Nb6Mo2Ga in P-3m1 was studied in r²SCAN, where its reflectivity for light of wavelength 450 nm equals 54 %, its reflectivity for light of wavelength 550 nm equals 59 %, its reflectivity for light of wavelength 633 nm equals 64 % and its reflectivity for light of wavelength 650 nm equals 65 %.
Within r²SCAN, BaSn2O3 in C2/c is found to have a main Raman peak position of 96 1/cm, an area percentage of the strongest Raman peak of 24, an absolute Raman scattering efficiency of the strongest line of 1400 ×10⁻⁹ per cm per sr, a Raman efficiency summed over all modes of 5900 ×10⁻⁹ per cm per sr and a directionally averaged high-frequency permittivity of 5.40.
Within HSE06, orthorhombic ordered Ta$_{0.5}$Nb$_{0.5}$NiSi in Pmn2$_{1}$, No. 31 (at a pressure of 16 GPa) is found to have a calculated bandgap of 0.00 eV.
Within r²SCAN, hexagonal Y$_{3}$Mg$_{3}$RhGa$_{2}$ in P$\bar{6}$2m, No. 189 is found to have a ħω_p (intraband, unscreened) of 3.46 eV, a minimum principal-axis bare plasma energy ħω_p,min of 3.11 eV, a first (lowest) plasmon energy of 13.28 eV, a Q$_{LSP}$ (−ε′/ε″) at 633 nm of 0.08, an α$_{s}$ (opaque sample) of 42 % and a fraction of daylight transmitted by a 10-nm-thick film of 25 %.